When zirconium antimonide (ZrSb) (Fm-3m) is calculated with DFT (PBE), the volume per atom is 25.0 A^3/atom.
We ran DFT (r2SCAN) on sodium europium oxide (Na5EuO4) (P-42m) and found that its volume per atom is 15.6 A^3/atom.
We ran r2SCAN+rVV10 on lead palladium molybdenum selenide (Pb2PdMo2Se4) (P-3m1) and found that its volume per atom is 22.3 A^3/atom.
When TiTaC2 (I41/amd) is calculated with DFT (r2SCAN), the volume per atom is 10.6 A^3/atom.